Simulation summary

- CuGeRh<sub>2</sub> (space group #123): PBEsol+DMFT Sommerfeld coefficient 7.024 mJ/(mol K²)
- Fe2ZnSi (space group P4/mmm): PBEsol+DMFT Sommerfeld coefficient 27.356 mJ/(mol K²)